{"formula": "Mg3ZnSe4", "sg": "P-43m", "xc": "r²SCAN+rVV10", "unit cell volume [Å³]": 200.6, "number of formula units Z": 1}
{"formula": "ordered Sr0.5Ca0.5S", "sg": "R-3m", "xc": "MACE-MPA-0 (machine-learned potential)", "unit-cell volume (hexagonal axes) [Å³]": 306.8, "number of atoms in the cell": 12}